Within r²SCAN, AgCuTiW (space group P4mm) is found to have an E_form of 0.14 eV atom⁻¹.

Within r²SCAN, Mn6PtGa (space group P4/mmm) is found to have an E_form of -0.27 eV atom⁻¹.

Within LDA, CPbSiSn (space group Pmn2_1) (remark: doubtful: it includes the strain energy of another functional's geometry) is found to have an E_form of 0.25 eV atom⁻¹.

Within r²SCAN, KrO6Si3 (space group I4_1/amd) is found to have an E_form of -2.63 eV atom⁻¹.